ReTlBr<sub>6</sub> (space group C2/c, #15)
functional: r2SCAN+rVV10
energy above hull: 10 meV/atom
cohesive energy: 2.94 eV/atom
states at Fermi level: 0.44 per eV per atom
unenhanced Sommerfeld coefficient: 8.24 mJ/(mol K²)
density: 6.01 g/cm³
formation energy with spin-orbit coupling: -0.507 eV/atom

HfGa2 (space group Cmmm)
functional: DFT (r2SCAN)
energy above hull: 0.0 meV/atom
cohesive energy: 4.52 eV/atom
states at Fermi level: 0.28 per eV per atom
unenhanced Sommerfeld coefficient: 2.01 mJ/(mol K²)
density: 10.22 g/cm³
formation energy with spin-orbit coupling: -0.501 eV/atom

ZrScGe<sub>2</sub> (space group P2/c, #13)
functional: DFT (r2SCAN)
energy above hull: 4 meV/atom
cohesive energy: 5.25 eV/atom
states at Fermi level: 0.30 per eV per atom
unenhanced Sommerfeld coefficient: 2.84 mJ/(mol K²)
density: 6.17 g/cm³

Ca3Sr3As4P2 (space group P-62m)
functional: PET-OMAD-S (machine-learned potential)
lowest optical phonon at the zone centre (negative if imaginary): 72.37 cm⁻¹
mean linear thermal expansion coefficient at 300 K: 11.02 10⁻⁶/K
mean Grüneisen parameter at 300 K: 1.052
heat capacity at constant pressure at 300 K: 288.0 J/(mol K)
entropy at 298.15 K: 431.0 J/(mol K)

Au<sub>9</sub>Ag<sub>2</sub>La<sub>3</sub> (space group Immm, #71)
functional: DFT (r2SCAN)
energy above hull: 45 meV/atom
cohesive energy: 4.07 eV/atom
states at Fermi level: 0.42 per eV per atom
unenhanced Sommerfeld coefficient: 14.0 mJ/(mol K²)
density: 12.96 g/cm³
formation energy with spin-orbit coupling: -0.627 eV/atom

zircon-type yttrium orthoarsenate (YAsO4)
functional: DFT (r2SCAN)
vibrational entropy (50 K): 5.4 J/(mol K)
vibrational entropy (100 K): 25.8 J/(mol K)
vibrational entropy (200 K): 73.2 J/(mol K)
vibrational entropy (298 K): 112.8 J/(mol K)
vibrational entropy (600 K): 199.2 J/(mol K)
vibrational entropy (1000 K): 271.2 J/(mol K)

AuCuBaP (space group P4/nmm, #129)
functional: DFT (r2SCAN)
energy above hull: 96 meV/atom
cohesive energy: 3.87 eV/atom
states at Fermi level: 0.44 per eV per atom
unenhanced Sommerfeld coefficient: 4.12 mJ/(mol K²)
density: 7.96 g/cm³
formation energy with spin-orbit coupling: -0.681 eV/atom

Ga<sub>4</sub>Zn<sub>3</sub>Sr<sub>2</sub>Ge (space group P-4m2, #115)
functional: DFT (r2SCAN)
energy above hull: 54 meV/atom
cohesive energy: 2.72 eV/atom
states at Fermi level: 0.32 per eV per atom
unenhanced Sommerfeld coefficient: 7.6 mJ/(mol K²)
density: 5.88 g/cm³

W<sub>2</sub>ErLiO<sub>8</sub> (space group P2/c, #13)
functional: DFT (r2SCAN)
vibrational entropy (50 K): 23 J/(mol K)
vibrational entropy (100 K): 68 J/(mol K)
vibrational entropy (200 K): 162 J/(mol K)
vibrational entropy (298 K): 241 J/(mol K)
vibrational entropy (600 K): 416 J/(mol K)
vibrational entropy (1000 K): 560 J/(mol K)

LaOTeSe2 (space group P4/nmm)
functional: DFT (r2SCAN)
vibrational entropy (50 K): 25.5 J/(mol K)
vibrational entropy (100 K): 71.0 J/(mol K)
vibrational entropy (200 K): 138.5 J/(mol K)
vibrational entropy (298 K): 183.5 J/(mol K)
vibrational entropy (600 K): 267.5 J/(mol K)
vibrational entropy (1000 K): 330.5 J/(mol K)

MoPt (space group Pmma)
functional: PBEsol+DMFT
electronic heat capacity coefficient γ: 3.800 mJ/(mol K²)

K2S2 (space group P-62m)
functional: r2SCAN+rVV10
vibrational entropy (50 K): 18.0 J/(mol K)
vibrational entropy (100 K): 55.2 J/(mol K)
vibrational entropy (200 K): 110.8 J/(mol K)
vibrational entropy (298 K): 147.2 J/(mol K)
vibrational entropy (600 K): 214.4 J/(mol K)
vibrational entropy (1000 K): 265.2 J/(mol K)

Sc<sub>4</sub>AsTe<sub>3</sub> (space group Cmmm, #65)
functional: DFT (r2SCAN)
isochoric heat capacity (50 K): 69.6 J/(mol K)
isochoric heat capacity (100 K): 137.6 J/(mol K)
isochoric heat capacity (200 K): 180.0 J/(mol K)
isochoric heat capacity (298 K): 190.4 J/(mol K)
isochoric heat capacity (600 K): 196.8 J/(mol K)
isochoric heat capacity (1000 K): 198.4 J/(mol K)

Ta2VRu5B2 (space group P4/mbm)
functional: DFT (r2SCAN)
energy above hull: 0.0 meV/atom
cohesive energy: 7.03 eV/atom
states at Fermi level: 0.24 per eV per atom
unenhanced Sommerfeld coefficient: 5.7 mJ/(mol K²)
density: 12.3 g/cm³
formation energy with spin-orbit coupling: -0.585 eV/atom

YSbS (space group I4/mmm, #139)
functional: DFT (r2SCAN)
energy above hull: 60 meV/atom
cohesive energy: 4.80 eV/atom
states at Fermi level: 0.08 per eV per atom
unenhanced Sommerfeld coefficient: 0.60 mJ/(mol K²)
density: 5.61 g/cm³
formation energy with spin-orbit coupling: -1.589 eV/atom

SnNi<sub>7</sub> (space group P-6m2, #187)
functional: PBEsol+DMFT
electronic heat capacity coefficient γ: 96.56 mJ/(mol K²)